Y2AsPSe8 (space group C2) by HSE06+D3(BJ) -> computed energy band gap 1.41 eV
δ-AuSn (space group P6_3/mmc, no. 194) by r²SCAN -> elastic shear modulus 23.1 GPa, elastic modulus 63.7 GPa, Poisson ratio (ν) 0.38, crystal density 11.4 g/cm3, incompressibility K 85.4 GPa, universal anisotropy 1.1 [experiment: Young's modulus = 71 GPa (δ, polycrystal, resonance), Poisson's ratio = 0.3 (δ, bulk specimen, resonance), density = 11.74 g/cm³ (δ, NiAs type)]
Na2S(111)/MoSe2(0001) junction, lattice match 2 by r²SCAN+rVV10 -> work of separation per unit area 0.281 J/m², minimum distance across the interface d_min 2.98 angstrom, interface dipole (ID) -0.694 eV
In2N5Sc2Y (space group C2/m, no. 12) by GW (G₀W₀@r²SCAN) -> computed energy band gap 2.40 eV